Calculated properties

L10 TiGa in P4/mmm / the RPA on the bulk modulus (on r²SCAN's orbitals) / random phase approximation (RPA) bulk modulus B 125 GPa
orthorhombic zinc silicon nitride in Pna2₁ / the RPA on the bulk modulus (on r²SCAN's orbitals) / random phase approximation (RPA) bulk modulus B 210 GPa